[DFT-PBEsol] Mg2CuAlSe4 [I-42m]: single-crystal elastic constant C13 = 49.79 GPa, single-crystal elastic constant C33 = 78.07 GPa, single-crystal elastic constant C44 = 24.91 GPa, ν_VRH = 0.348, vL (polycrystal) = 4.590 km/s, polycrystalline shear wave velocity = 2.214 km/s
[DFT (LDA)] Sr3SeTe2 [P-3m1]: single-crystal elastic constant C13 = 31.07 GPa, single-crystal elastic constant C33 = 65.54 GPa, single-crystal elastic constant C44 = 36.12 GPa, ν_VRH = 0.248, vL (polycrystal) = 3.902 km/s, polycrystalline shear wave velocity = 2.258 km/s
[DFT (LDA)] ordered AlAs0.25P0.75 [P3m1]: single-crystal elastic constant C13 = 44.68 GPa, single-crystal elastic constant C33 = 172.3 GPa, single-crystal elastic constant C44 = 35.57 GPa, ν_VRH = 0.281, empirical-model Hv = 6.662 GPa, vL (polycrystal) = 7.223 km/s
[DFT-PBEsol] VAu3 [P4/mmm] (remark: not the ground state; doubtful): single-crystal elastic constant C13 = 161.5 GPa, single-crystal elastic constant C33 = 225.6 GPa, single-crystal elastic constant C44 = 55.18 GPa, orientationally averaged unscreened plasma frequency = 5.663 eV, Drude plasma frequency for light polarized in the basal plane = 6.202 eV, c-axis Drude plasma frequency = 4.393 eV
[DFT-PBEsol] Tl3SbSe3 [R3m]: single-crystal elastic constant C13 = 18.95 GPa, single-crystal elastic constant C33 = 29.59 GPa, single-crystal elastic constant C44 = 8.70 GPa, ν_VRH = 0.328, vL (polycrystal) = 2.090 km/s, polycrystalline shear wave velocity = 1.057 km/s
[vdW-DF-C09] Ba3Mg3Sb2AsH3 [R3]: single-crystal elastic constant C13 = 22.13 GPa, single-crystal elastic constant C33 = 36.72 GPa, single-crystal elastic constant C44 = 33.72 GPa, ν_VRH = 0.211, vL (polycrystal) = 3.970 km/s, polycrystalline shear wave velocity = 2.402 km/s
[DFT-r2SCAN] Ti2WCr3 [P4/mmm]: single-crystal elastic constant C13 = 98.06 GPa, single-crystal elastic constant C33 = 233.1 GPa, single-crystal elastic constant C44 = 57.59 GPa, highest spin moment of any atom = 2.348 μB, ν_VRH = 0.312, vL (polycrystal) = 5.380 km/s
[DFT-HSE06] Ca4N2HI [R-3m]: single-crystal elastic constant C13 = 20.76 GPa, single-crystal elastic constant C33 = 82.64 GPa, single-crystal elastic constant C44 = 28.24 GPa, ν_VRH = 0.219, vL (polycrystal) = 5.523 km/s, polycrystalline shear wave velocity = 3.313 km/s
[DFT-PBEsol] Li2InAsS4 [I-42m]: single-crystal elastic constant C13 = 14.25 GPa, single-crystal elastic constant C33 = 34.54 GPa, single-crystal elastic constant C44 = 14.97 GPa, ν_VRH = 0.259, vL (polycrystal) = 3.847 km/s, polycrystalline shear wave velocity = 2.194 km/s
[DFT-r2SCAN] ordered Ga0.2Al0.8P0.8As0.2 [I-4]: single-crystal elastic constant C13 = 63.98 GPa, single-crystal elastic constant C33 = 134.7 GPa, single-crystal elastic constant C44 = 66.59 GPa, ν_VRH = 0.253, empirical-model Hv = 7.815 GPa, vL (polycrystal) = 7.236 km/s
[DFT-PBEsol] VRuGa [I4mm]: single-crystal elastic constant C13 = 179.2 GPa, single-crystal elastic constant C33 = 258.7 GPa, single-crystal elastic constant C44 = 115.3 GPa, orientationally averaged unscreened plasma frequency = 3.485 eV, Drude plasma frequency for light polarized in the basal plane = 3.634 eV, c-axis Drude plasma frequency = 3.164 eV
[DFT-PBEsol] KFePb2O6 [R3] (remark: not the ground state): single-crystal elastic constant C13 = 54.89 GPa, single-crystal elastic constant C33 = 68.61 GPa, single-crystal elastic constant C44 = 32.09 GPa, highest spin moment of any atom = 2.018 μB, ν_VRH = 0.335, vL (polycrystal) = 4.083 km/s